First-principles data

crystal; space group; case; method; remark; result
monoclinic Au5 Mn2; C2/m; -; r²SCAN; metallic, and in good metals electrons carry most of the heat; "carrier thermal conductivity LσT at 300 K calculated with PBEsol 67 W/m·K; bulk-to-shear modulus ratio 3.54; longitudinal acoustic velocity 3.50 km s⁻¹; vt 1.59 km s⁻¹; Debye velocity 1.79 km s⁻¹; TD 208 K; glass limit of κ_lat 0.56 W/m·K"
cubic Ag1 In1 Mg1 Ni1; F-43m; -; r²SCAN; metallic, and in good metals electrons carry most of the heat; "electronic contribution to the thermal conductivity at 300 K (Wiedemann–Franz law) 97 W/m·K; bulk-to-shear modulus ratio 2.95; longitudinal acoustic velocity 4.33 km s⁻¹; vt 2.09 km s⁻¹; Debye velocity 2.35 km s⁻¹; TD 275 K; glass limit of κ_lat 0.73 W/m·K"
orthorhombic Ru1 Si1; Immm; -; r²SCAN; metallic, and in good metals electrons carry most of the heat; "electronic contribution to the thermal conductivity at 300 K (Wiedemann–Franz law) 37 W/m·K; bulk-to-shear modulus ratio 2.09; longitudinal acoustic velocity 7.04 km s⁻¹; vt 3.80 km s⁻¹; Debye velocity 4.24 km s⁻¹; TD 534 K; glass limit of κ_lat 1.5 W/m·K"
ZrTaV2Ge2; P4mm; -; r²SCAN; metallic, and in good metals electrons carry most of the heat; "electronic contribution to the thermal conductivity at 300 K (Wiedemann–Franz law) 27 W/m·K; bulk-to-shear modulus ratio 2.35; longitudinal acoustic velocity 5.35 km s⁻¹; vt 2.79 km s⁻¹; Debye velocity 3.12 km s⁻¹; TD 369 K; glass limit of κ_lat 0.96 W/m·K"
orthorhombic Te3 Y4 Zn1; Cmmm; -; r²SCAN+rVV10; metallic, and in good metals electrons carry most of the heat; "r²SCAN Wiedemann-Franz electronic thermal conductivity κel at 300 K 18 W/m·K; bulk-to-shear modulus ratio 1.84; longitudinal acoustic velocity 4.25 km s⁻¹; vt 2.39 km s⁻¹; Debye velocity 2.66 km s⁻¹; TD 260 K; glass limit of κ_lat 0.54 W/m·K"
tetragonal Hf1 Nb1 Rh6; P4/mmm; -; r²SCAN; metallic, and in good metals electrons carry most of the heat; "electronic contribution to the thermal conductivity at 300 K (Wiedemann–Franz law) 78 W/m·K; bulk-to-shear modulus ratio 1.76; longitudinal acoustic velocity 6.00 km s⁻¹; vt 3.41 km s⁻¹; Debye velocity 3.79 km s⁻¹; TD 461 K; glass limit of κ_lat 1.2 W/m·K"
ScZnSn; P63/mmc; -; r²SCAN; metallic, and in good metals electrons carry most of the heat; "electronic contribution to the thermal conductivity at 300 K (Wiedemann–Franz law) 29 W/m·K; bulk-to-shear modulus ratio 1.65; longitudinal acoustic velocity 4.66 km s⁻¹; vt 2.70 km s⁻¹; Debye velocity 3.00 km s⁻¹; TD 325 K; glass limit of κ_lat 0.74 W/m·K"
cubic Pd7 Sn1; Fm-3m; -; r²SCAN; metallic, and in good metals electrons carry most of the heat; "electronic contribution to the thermal conductivity at 300 K (Wiedemann–Franz law) 34 W/m·K; bulk-to-shear modulus ratio 4.04; longitudinal acoustic velocity 4.49 km s⁻¹; vt 1.94 km s⁻¹; Debye velocity 2.19 km s⁻¹; TD 262 K; glass limit of κ_lat 0.75 W/m·K"
tetragonal Cu1 Hf2 Mo1; P4/mmm; -; r²SCAN; metallic, and in good metals electrons carry most of the heat; "electronic contribution to the thermal conductivity at 300 K (Wiedemann–Franz law) 28 W/m·K; bulk-to-shear modulus ratio 2.68; longitudinal acoustic velocity 4.17 km s⁻¹; vt 2.08 km s⁻¹; Debye velocity 2.34 km s⁻¹; TD 268 K; glass limit of κ_lat 0.69 W/m·K"
TiNbPd4; Pmmm; -; r²SCAN; metallic, and in good metals electrons carry most of the heat; "electronic contribution to the thermal conductivity at 300 K (Wiedemann–Franz law) 33 W/m·K; bulk-to-shear modulus ratio 3.31; longitudinal acoustic velocity 5.14 km s⁻¹; vt 2.39 km s⁻¹; Debye velocity 2.69 km s⁻¹; TD 322 K; glass limit of κ_lat 0.89 W/m·K"
tetragonal Ni1 Ru1 Y2; P4/mmm; -; r²SCAN; metallic, and in good metals electrons carry most of the heat; "electronic contribution to the thermal conductivity at 300 K (Wiedemann–Franz law) 86 W/m·K; bulk-to-shear modulus ratio 2.13; longitudinal acoustic velocity 4.80 km s⁻¹; vt 2.58 km s⁻¹; Debye velocity 2.88 km s⁻¹; TD 320 K; glass limit of κ_lat 0.77 W/m·K"
Sc2RhPd; Fm-3m; -; r²SCAN; metallic, and in good metals electrons carry most of the heat; "electronic contribution to the thermal conductivity at 300 K (Wiedemann–Franz law) 99 W/m·K; bulk-to-shear modulus ratio 3.65; longitudinal acoustic velocity 5.05 km s⁻¹; vt 2.26 km s⁻¹; Debye velocity 2.55 km s⁻¹; TD 294 K; glass limit of κ_lat 0.80 W/m·K"
hexagonal Sc1 Te1; P6_3/mmc; at T = 300 K; r²SCAN; "metallic, and in good metals electrons carry most of the heat; the lattice part leaves out scattering by electrons, so may be too high"; "electronic contribution to the thermal conductivity at 300 K (Wiedemann–Franz law) 9.0 W/m·K; lattice thermal conductivity 4.9 W/m·K; kL (no isotope scattering) 4.9 W/m·K; κ_lat (grain size 100 nm) 3.3 W/m·K; lattice heat diffusivity 3.1 mm²/s; volumetric heat capacity at constant volume 1.56 MJ/(m³ K); heat-capacity-weighted mean anharmonic linewidth relative to frequency (%) 2.2"
B2 RhAl; Pm-3m; at T = 300 K; r²SCAN; "metallic, and in good metals electrons carry most of the heat; the lattice part leaves out scattering by electrons, so may be too high"; "electronic contribution to the thermal conductivity at 300 K (Wiedemann–Franz law) 170 W/m·K; lattice thermal conductivity 23 W/m·K; kL (no isotope scattering) 23 W/m·K; κ_lat (grain size 100 nm) 15 W/m·K; lattice heat diffusivity 8.3 mm²/s; volumetric heat capacity at constant volume 2.79 MJ/(m³ K); heat-capacity-weighted mean anharmonic linewidth relative to frequency (%) 0.73"
LuRh3B2; P6/mmm; -; r²SCAN; metallic, and in good metals electrons carry most of the heat; "electronic contribution to the thermal conductivity at 300 K (Wiedemann–Franz law) 20 W/m·K; bulk-to-shear modulus ratio 2.02; longitudinal acoustic velocity 5.95 km s⁻¹; vt 3.25 km s⁻¹; Debye velocity 3.62 km s⁻¹; TD 460 K; glass limit of κ_lat 1.3 W/m·K"
ScTiNi4Al2; P4/mmm; -; r²SCAN; metallic, and in good metals electrons carry most of the heat; "electronic contribution to the thermal conductivity at 300 K (Wiedemann–Franz law) 27 W/m·K; bulk-to-shear modulus ratio 2.21; longitudinal acoustic velocity 6.48 km s⁻¹; vt 3.44 km s⁻¹; Debye velocity 3.85 km s⁻¹; TD 487 K; glass limit of κ_lat 1.3 W/m·K"
orthorhombic MnFeP; Pnma; -; r²SCAN; metallic, and in good metals electrons carry most of the heat; "carrier thermal conductivity LσT at 300 K calculated with PBEsol 8.50 W/m·K; Debye-averaged speed of sound 4.44 km s⁻¹; maximum sound velocity over all directions 7.68 km s⁻¹; minimum sound velocity over all directions 3.65 km s⁻¹; characteristic acoustic impedance of the polycrystalline material 47.6 MRayl; minimum lattice thermal conductivity at 300 K (Cahill model) 1.31 W/m·K"
orthorhombic Al2 Ca3 Si2; Immm; -; r²SCAN; metallic, and in good metals electrons carry most of the heat; "electronic contribution to the thermal conductivity at 300 K (Wiedemann–Franz law) 18 W/m·K; bulk-to-shear modulus ratio 1.37; longitudinal acoustic velocity 6.84 km s⁻¹; vt 4.16 km s⁻¹; Debye velocity 4.60 km s⁻¹; TD 471 K; glass limit of κ_lat 1.0 W/m·K"
δ′-Ti2N; I41/amd; at 300 K; r²SCAN; "metallic, and in good metals electrons carry most of the heat; the lattice part leaves out scattering by electrons, so may be too high"; "electronic contribution to the thermal conductivity at 300 K (Wiedemann–Franz law) 19 W/m·K; lattice thermal conductivity κL of an individual 100 nm crystallite along the a axis 24 W/m·K; grain-interior phonon thermal conductivity parallel to b at 100 nm grain size 24 W/m·K; lattice thermal conductivity along the c axis within a single 100 nm grain 17 W/m·K"
hexagonal ZrP; P6_3/mmc; -; r²SCAN; metallic, and in good metals electrons carry most of the heat; "electronic contribution to the thermal conductivity at 300 K (Wiedemann–Franz law) 25 W/m·K; bulk-to-shear modulus ratio 1.65; longitudinal acoustic velocity 6.89 km s⁻¹; vt 3.98 km s⁻¹; Debye velocity 4.42 km s⁻¹; TD 496 K; glass limit of κ_lat 1.2 W/m·K"
tetragonal Ga3 Rh1 Sr1; I4mm; -; r²SCAN; metallic, and in good metals electrons carry most of the heat; "electronic contribution to the thermal conductivity at 300 K (Wiedemann–Franz law) 26 W/m·K; bulk-to-shear modulus ratio 2.51; longitudinal acoustic velocity 4.13 km s⁻¹; vt 2.11 km s⁻¹; Debye velocity 2.36 km s⁻¹; TD 258 K; glass limit of κ_lat 0.63 W/m·K"
tetragonal As2 Ir1 Ru1 Sr1; I-4m2; -; r²SCAN; metallic, and in good metals electrons carry most of the heat; "electronic contribution to the thermal conductivity at 300 K (Wiedemann–Franz law) 14 W/m·K; bulk-to-shear modulus ratio 2.54; longitudinal acoustic velocity 4.02 km s⁻¹; vt 2.04 km s⁻¹; Debye velocity 2.29 km s⁻¹; TD 250 K; glass limit of κ_lat 0.61 W/m·K"
La2RhIrB2N2; P-4m2; -; r²SCAN; metallic, and in good metals electrons carry most of the heat; "electronic contribution to the thermal conductivity at 300 K (Wiedemann–Franz law) 38 W/m·K; bulk-to-shear modulus ratio 2.37; longitudinal acoustic velocity 5.60 km s⁻¹; vt 2.91 km s⁻¹; Debye velocity 3.26 km s⁻¹; TD 401 K; glass limit of κ_lat 1.1 W/m·K"
cubic As1 Te1; Fm-3m; -; r²SCAN+rVV10; metallic, and in good metals electrons carry most of the heat; "electronic thermal conductivity at 300 K from the Wiedemann–Franz law (PBEsol+SOC) 67 W/m·K; bulk-to-shear modulus ratio 3.09; longitudinal acoustic velocity 3.91 km s⁻¹; vt 1.86 km s⁻¹; Debye velocity 2.09 km s⁻¹; TD 212 K; glass limit of κ_lat 0.49 W/m·K"